Simulation summary

formula  space group  theory  result
YHf2TaO8  I-4  r2SCAN meta-GGA  conventional cell volume (Z = 2) 276.2 Å³
SrBi2O6  P-31m  DFT (PBEsol)  cell volume 143.6 Å³; number of formula units Z 1